crystal & symmetry & system & functional & result \\
\hline
HfZrN2 & P4/nmm, #129 & - & r²SCAN & D(E) averaged from about 0.2 eV below to about 0.2 eV above EF 0.297 states/eV per atom \\
CuRu3Al2 & P-3m1, #164 & in the unit cell of NbRu3Al2 & PW91 & D(E) averaged from about 0.2 eV below to about 0.2 eV above EF 1.257 states/eV per atom \\
TaGa3 & Pm-3m, #221 & - & DFT-LDA & D(E) averaged from about 0.2 eV below to about 0.2 eV above EF 0.626 states/eV per atom \\
NiAgAl & I4mm, #107 & in the unit cell of NiCuAl & BLYP & D(E) averaged from about 0.2 eV below to about 0.2 eV above EF 0.390 states/eV per atom; mean magnitude of the group velocity on the Fermi surface 7.781 10⁵ m/s \\